Q: What does PET-OMAD-S (machine-learned potential) give for cubic AlSb?
A: The unit cell volume (Z = 4) is 233.2 Å³ and the volume per atom is 29.15 Å³.

Task: estimate the r2SCAN+U result for Fe8Ti3O16 in P2/m.
Answer: volume of the unit cell (Z = 1) 306.4 Å³ and volume per atom 11.35 Å³

Task: estimate the OFR2 result for InZn$_2$ in No. 166.
Answer: unit cell volume (hexagonal axes, Z = 3) 179.5 Å³ and volume per atom 19.95 Å³

Task: estimate the PET-OMat-S (machine-learned potential) result for NaAgClBr in No. 160.
Answer: cell volume V (hexagonal axes) 293.4 Å³ and number of formula units Z 3

Q: What does MACE-MPA-0 (machine-learned potential) give for BNbO$_4$ in No. 216?
A: The volume of the conventional unit cell is 446.5 Å³, the number of formula units Z is 4 and the volume per atom is 18.60 Å³.

Q: What does PBEsol give for MnTaMoIr in F-43m?
A: The unit cell volume (16 atoms) is 236.4 Å³.

Q: What does r2SCAN+rVV10 give for GaSn$_3$As$_5$ in No. 8?
A: The conventional cell volume (Z = 16) is 3352 Å³.

Task: estimate the PBEsol result for Ti3O in R-3c.
Answer: volume of the unit cell (hexagonal axes) 318.2 Å³ and number of atoms in the cell 24

Q: What does PBEsol give for Ca2SrHf2O7 in I4/mmm?
A: The unit cell volume (Z = 2) is 334.4 Å³.

Task: estimate the GFN1-xTB (tight binding) result for TiO$_2$ in No. 180.
Answer: conventional cell volume 153.2 Å³ and number of formula units Z 3

Task: estimate the r2SCAN result for MgTiF$_6$ in No. 225.
Answer: unit cell volume 454.3 Å³ and number of formula units Z 4

Q: What does r2SCAN give for NiIrSb2 in Pnnm?
A: The unit cell volume is 147.4 Å³ and the number of atoms in the cell is 8.

Q: What does r2SCAN give for Ta3Co20B6 in Fm-3m?
A: The unit cell volume (Z = 4) is 1162 Å³.

Task: estimate the r2SCAN+U result for Sr9FeO10 in Pmmm.
Answer: conventional cell volume (Z = 1) 332.2 Å³

Task: estimate the B3LYP result for Na2W2O7 in Cmce.
Answer: unit cell volume (88 atoms) 1318 Å³

Task: estimate the PBEsol result for Ag2PtF6 in R-3.
Answer: volume of the unit cell (hexagonal axes, Z = 3) 390.4 Å³

Task: estimate the r2SCAN result for La$_3$Mo$_4$O$_{16}$F in No. 2.
Answer: volume of the conventional unit cell (Z = 2) 744.0 Å³

Task: estimate the PET-MAD-S 1.6 (machine-learned potential) result for NaBeAs in No. 187.
Answer: volume of the unit cell 57.04 Å³ and number of formula units Z 1

Task: estimate the r2SCAN result for ZrZnAg in No. 129.
Answer: unit-cell volume 108.9 Å³ and number of formula units Z 2

Q: What does r2SCAN+rVV10 give for LiMg$_2$GaTe$_4$ in No. 7?
A: The unit cell volume is 503.2 Å³ and the number of atoms in the cell is 16.

Q: What does SevenNet-l3i5 (machine-learned potential) give for Pb$_2$BiNbO$_6$ in No. 123?
A: The unit cell volume is 156.0 Å³ and the number of formula units Z is 1.

Q: What does r2SCAN give for ZnNb$_6$S$_8$ in No. 147?
A: The unit cell volume (Z = 1) is 271.6 Å³.

Task: estimate the rev-vdW-DF2 result for Sb$_8$Te$_9$ in No. 164.
Answer: unit-cell volume 557.1 Å³, number of atoms in the cell 17 and volume per atom 32.77 Å³

Q: What does r2SCAN give for MgPd$_2$Al in No. 225?
A: The unit cell volume (Z = 4) is 236.7 Å³.

Q: What does PBE+U give for BaLaMnO$_4$ in No. 39?
A: The volume of the unit cell is 415.5 Å³ and the number of formula units Z is 4.

Task: estimate the PET-OMAD-S (machine-learned potential) result for MgPtAgGa in No. 216.
Answer: unit cell volume 249.3 Å³, number of atoms in the cell 16 and volume per atom 15.58 Å³

Q: What does r2SCAN+rVV10 give for La$_3$SiN in No. 127?
A: The volume of the unit cell (10 atoms) is 249.1 Å³.

Task: estimate the HSE06 result for SrCu$_3$O$_4$ in No. 223.
Answer: conventional cell volume 183.2 Å³, number of atoms in the cell 16 and volume per atom 11.45 Å³

Q: What does r2SCAN give for TiNbNi$_6$ in No. 25?
A: The unit cell volume is 93.92 Å³, the number of formula units Z is 1 and the volume per atom is 11.74 Å³.

Task: estimate the PET-MAD-S 1.6 (machine-learned potential) result for B$_3$PAsSb in No. 156.
Answer: conventional cell volume (Z = 1) 86.39 Å³

Task: estimate the rVV10 result for AlInSe$_2$ in No. 1.
Answer: volume of the unit cell 108.1 Å³ and number of formula units Z 1

Q: What does SCAN give for Ca2SbI in P3m1?
A: The unit cell volume is 155.8 Å³ and the number of atoms in the cell is 4.